* CsKNa2Te2 (P-3m1): DFT (PBEsol) volume of the unit cell 218.7 Å³, number of atoms in the cell 6, volume per atom 36.45 Å³